Computed values

| crystal | symmetry | system | measured | method | remark | result |
|---|---|---|---|---|---|---|
| 27R-SiC | - | Liᵢ, at the chemical potential limit most favorable to the defect | - | r2SCAN with HSE06 band edges | - | formation energy (charge +1, Fermi level at VBM) -0.12 eV; formation energy (charge 0, Fermi level at VBM) 2.74 eV |
| Ba₂CuWO₆ | Cmc2₁ | - | - | r2SCAN+U | the magnetic order is undecided | magnetization M 0.10 μ_B/atom |
| InNbF6 | Fm-3m | - | - | DFT-HSE06 | - | heat of formation -2.95 eV per atom |
| CuAu-ordered Ga₂SbAs | - | electrons | - | r2SCAN + spin-orbit coupling | The undoped crystal's own electrons and holes change the coefficient by 10 μV/K or more up to 10¹⁸ per cm³ at 600 K and up to 10¹⁹ at 900 K, and the second set's often at heavier doping and lower temperature too. Those values hang on the gap, and on giving electrons and holes the same relaxation time. r2SCAN usually makes a gap too narrow. HSE06 gives these bands a gap of 0.47 eV | thermoelectric power at 900 K and a carrier density of 1e+18 cm⁻³ -134 μV K⁻¹; thermoelectric power at 900 K and a carrier density of 1e+19 cm⁻³ -207 μV K⁻¹; thermoelectric power at 900 K and a carrier density of 1e+20 cm⁻³ -128 μV K⁻¹ |
| (101̄1)-oriented CaMn₂P₂ surface | P3̄m1 | terminated by Mn over P | - | DFT-r2SCAN | - | surface energy 0.76 J m-2 |
| RbNaAu₄P₂ | I4̄ | - | - | DFT-r2SCAN | - | lowest optical-branch frequency at the BZ center (negative for an imaginary mode) -44.14 cm⁻¹ |
| K₂UNp₂S₆ | C2/m | - | - | r2SCAN+rVV10 | - | volume 29.1 Å³ per atom |
| SrY₄S₅ | C2/m | - | - | DFT-r2SCAN | - | bare Drude plasma energy 4.21 eV; minimum unscreened plasma energy over polarizations 3.15 eV; lowest-energy plasmon 2.73 eV; width Δ(ħω) of the transparency band above the plasmon 1.16 eV; Q_LSP (−ε′/ε″) at 633 nm 2.5; solar absorptance of an opaque sample 31 % |
| Ni₂Bi₃Te | C2/m | - | - | DFT-r2SCAN | - | real part of the relative permittivity at 633 nm -1.1; imaginary part of the dielectric function at 633 nm 25 |
| (101̄1)-oriented Eu₂Pd₆Si surface | R3̄m | - | - | RPBE | on (10−11), next to Eu and Pd | RPBE energy of CO₂ fragments coadsorbed on neighboring sites 0.42 eV |
| hexagonal BaTiO₃ | P6₃/mmc | - | - | DFT-r2SCAN | - | m_h (∥ ab) 2.6 mₑ; hole effective mass along the c axis 2.8 mₑ |
| P4/nmm PrSF(001) on P4/nmm BaHBr(001) | - | - | - | r2SCAN+rVV10 | - | interface separation energy 0.25 J m-2; minimum distance across the interface d_min 3.37 Å; interface dipole Δ 0.17 eV |
| CrPd₂ | Cmcm | - | - | DFT-r2SCAN | not the ground state | volume 15.0 Å³ per atom |
| Sr₃Ni₄Si₄ | Immm | - | - | DFT-r2SCAN | - | average Sr Bader charge 1.35 e; average Ni Bader charge -0.59 e; average Si Bader charge -0.43 e |
| Hf6CuBi2 | P-62m | - | - | DFT-r2SCAN | - | real part of the relative permittivity at 633 nm 3.7; imaginary part of the dielectric function at 633 nm 19 |
| TiCoNi | P3̄m1 | - | - | DFT-r2SCAN | - | titanium electric field gradient (V_zz) 2.17 ×10²¹ V/m²; (V_xx − V_yy)/V_zz at the Ti site 0.00; size of the Ti NMR quadrupolar coupling C_Q 12.9 MHz; highest NQR transition frequency for Ti 2.77 MHz; cobalt electric field gradient (V_zz) 6.74 ×10²¹ V/m²; (V_xx − V_yy)/V_zz at the Co site 0.00 |
| beta-Ga2O3 | C2/m | F on O's site next to S on O's site | - | DFT-HSE06 | the host may rearrange around F_O–S_O(+5); F_O–S_O(+5) may not be converged; S_O(+4) may not be converged; the host may rearrange around S_O(+4) | binding energy (F_O[+] + S_O[4+] → (F_O-S_O)[5+], positive = bound) -0.98 eV |
| NbNi₃P₃ | Pmmn | - | - | r2SCAN+rVV10 | - | heat of formation -0.58 eV per atom |
| Ca₃CdN | Pm3̄m | - | - | DFT-r2SCAN | - | electron effective mass m_n* (density of states) 0.97 mₑ; effective density of states at the conduction band edge at 300 K 2.4e+19 cm^-3; ΔE to next CB (same spin) 0.14 eV; effective hole mass 1.1 mₑ; m_h* (DOS) 4.8 mₑ; hole effective density of states (Nv) at 300 K 2.6e+20 cm^-3 |
| TlAgSe | P4/nmm | - | - | TPSS | doubtful: the gap is so narrow that the bands may be inverted | m_h* (harmonic average over directions) 0.534 mₑ |
| Mg₈ZnAl₂ | Immm | - | - | DFT-r2SCAN | - | elastic stiffness C11 92.5 GPa; elastic stiffness C12 31.7 GPa; elastic stiffness C13 15.5 GPa; elastic stiffness C22 68.1 GPa; elastic stiffness C23 45.8 GPa; elastic stiffness C33 76.6 GPa |
| Ti₃Cu₂In₃ | P6̄2m | (0001) plane strained biaxially by -0.8% | - | rVV10 | - | volume 17.7 Å³ per atom |
| ZrAu₂Al | P6₃/mmc | - | - | DFT-PBEsol | - | lowest optical-branch frequency at the BZ center (negative for an imaginary mode) 63.09 cm⁻¹ |
| Ge₃SCl₄ | Cc | - | - | r2SCAN+rVV10 shifted to the HSE06 gap | - | zero-frequency electronic refractive index 2.20; optical dielectric constant 4.85; 589 nm refractive index 2.32; Δn (long-wavelength limit) 0.188; Δn(589 nm) 0.243; constringence 14 |
| MoPdCo₂Ge₂ | P4mm | - | - | DFT-PBEsol | doubtful: the average over energy may be far from the value at the Fermi level itself, and can even change the other way | density of states N(E) averaged over approximately E_F ± 0.4 eV 1.050 states/eV per atom |
| K₃La₃PtO₈ | R3̄m | - | - | DFT-r2SCAN | - | Pt–O nearest-neighbor distance 2.11 Å; La–O nearest-neighbor distance 2.38 Å; K–O nearest-neighbor distance 2.79 Å |
| EuB6 | Pm-3m | - | C44 = 60 GPa (single crystal, 200 K, ultrasonic) | rev-vdW-DF2 | - | stiffness matrix element C33 445 GPa; stiffness matrix element C44 64.7 GPa; stiffness matrix element C66 64.7 GPa |
| LiNbO3-type ZnTiO3 | R3c | +3% biaxial strain in the (0001) plane | - | HSE06+BSE | - | E_B of the lowest-lying direct exciton 0.535 eV; optical gap (lowest bright exciton) 4.133 eV; real part of the complex refractive index at 589 nm with excitonic effects 2.466 |
| TbAsSe | Pnma | - | - | DFT-r2SCAN | 4f levels left out | computed E_gap 0.00 eV |
| Y3BiO3 | C2/m | interstitial H, in the growth that favours it most | - | r2SCAN with HSE06 band edges | further charges may be stable | formation energy (charge -1, Fermi level at VBM) 0.10 eV |
| Ba₂CaBi₂ | Cmc2₁ | Baᵢ | - | DD-RSH-CAM | further charges may be stable | ε(2+/+) − E_v 1.31 eV; E_c − ε(2+/+) 0.16 eV |
| Fe₆CoNi | R3̄m | - | - | DFT-r2SCAN | - | ratio of absorption cross-section to particle volume for a small sphere suspended in water at wavelengths of 400 to 700 nm 16 μm²/μm³; ratio of absorption cross-section to particle volume for a small sphere suspended in water at wavelengths of 700 to 1350 nm 4.5 μm²/μm³ |